First-principles data

Task: estimate the rev-vdW-DF2 result for Cs2HfBr5I [I4mm].
Answer: heat of formation -1.90 eV atom⁻¹

Task: estimate the r²SCAN result for potassium gallium hydride [P42/nmc].
Answer: heat of formation -0.24 eV atom⁻¹

Task: estimate the MS0 result for D022 niobium trialuminide.
Answer: heat of formation -0.45 eV atom⁻¹

Task: estimate the r²SCAN result for Ir7Os8Li6 [P-3m1].
Answer: heat of formation -0.12 eV atom⁻¹

Q: What does r²SCAN give for Rh3Ti2Zr [P4/mmm]?
A: The heat of formation is -0.83 eV atom⁻¹.

Task: estimate the r²SCAN+rVV10 result for MgCa2O2Br2 [I4/mmm].
Answer: heat of formation -2.73 eV atom⁻¹

Task: estimate the vdW-DF-C09 result for Pt9TiHf2 [P-3m1] (remark: doubtful: it includes the strain energy of another functional's geometry).
Answer: heat of formation -1.03 eV atom⁻¹

Task: estimate the r²SCAN result for HgCrSeO6 [C2].
Answer: heat of formation -1.05 eV atom⁻¹

Task: estimate the r²SCAN+rVV10 result for Pb5Bi2Te2Se6 [P-3m1].
Answer: heat of formation -0.56 eV atom⁻¹

Q: What does HSEsol give for HgNa2GeTe4 [I-4]?
A: The heat of formation is -0.48 eV atom⁻¹.

Task: estimate the HSE result for ordered Ba0.75Sr0.25Po [Pm-3m].
Answer: heat of formation -1.79 eV atom⁻¹

Task: estimate the r²SCAN result for BaInNb2N5 [Pnma].
Answer: heat of formation -0.94 eV atom⁻¹

Q: What does r²SCAN give for NiCoBaGe2 [I-4m2]?
A: The heat of formation is -0.42 eV atom⁻¹.

Q: What does r²SCAN+U give for ScMnF6 [C2/c]?
A: The heat of formation is -3.50 eV atom⁻¹.

Q: What does DFT-LDA give for BAl2As3 [P3m1]?
A: The heat of formation is -0.11 eV atom⁻¹.

Q: What does GGA-PBEsol give for AuCa2Sb [P4/mmm]?
A: The heat of formation is -0.84 eV atom⁻¹.

Q: What does PET-OMat (a learned potential that was trained on PBE), at its own relaxed structure and not DFT's give for zinc selenite [Pbca]?
A: The heat of formation is -1.07 eV atom⁻¹.
As measured, ZnSeO3 (β) has a formation enthalpy of -652.7 kJ/mol (298 K, approximate, derived from dissolution enthalpy, acid solution calorimetry).

Q: What does r²SCAN give for RuBiSrO6 [P-31c]?
A: The heat of formation is -1.57 eV atom⁻¹.

Task: estimate the r²SCAN result for TaSb3O7 [C2221].
Answer: heat of formation -1.80 eV atom⁻¹

Task: estimate the r²SCAN result for ordered Rb1.75Li0.25Pb2O3 [P1].
Answer: heat of formation -1.38 eV atom⁻¹

Task: estimate the PET-OMAD-S (machine-learned potential) result for ordered SrSe0.5Te0.5 [R-3m].
Answer: heat of formation -1.90 eV atom⁻¹

Q: What does r²SCAN+U give for Cu9P8O32 [P-1]?
A: The heat of formation is -1.63 eV atom⁻¹.

Q: What does r²SCAN+rVV10 give for ordered Cs0.5K0.5ZnSb [P-3m1]?
A: The heat of formation is -0.50 eV atom⁻¹.

Q: What does MACE-MPA-0 (machine-learned potential) give for Ga2Cu2Sr [P4/nmm]?
A: The heat of formation is -0.30 eV atom⁻¹.